Simulation summary

[GFN1-xTB (tight binding)] Al2 In1 P3 (Pmm2): conventional cell volume = 276.2 Å³, number of atoms in the cell = 12
[DFT-PBEsol] Cu1 Sn1 Zr1 (P6₃mc): conventional cell volume (Z = 2) = 109.5 Å³, volume per atom = 18.26 Å³
[DFT-PBEsol] Cu1 Ni1 Ru1 (Imm2): unit cell volume = 70.95 Å³, number of formula units Z = 2
[DFT-r2SCAN] Fe3 Ni3 Si2 (R3m): volume of the conventional unit cell (hexagonal axes) = 265.7 Å³, number of formula units Z = 3, volume per atom = 11.07 Å³
[SCAN] Ir1 Li1 (P6̄m2): conventional cell volume = 25.81 Å³, number of atoms in the cell = 2, volume per atom = 12.90 Å³
[DFT-r2SCAN] B2 Ca3 Ir1 Ni6 (R3̄m): unit cell volume (hexagonal axes) = 485.6 Å³, number of atoms in the cell = 36
[DFT-PBEsol] Al1 F5 H1 Lu1 (I4mm): unit cell volume (16 atoms) = 239.9 Å³
[DFT-r2SCAN] H6 Li1 Ru1 Y1 (F4̄3m): unit cell volume = 320.8 Å³, number of formula units Z = 4, volume per atom = 8.910 Å³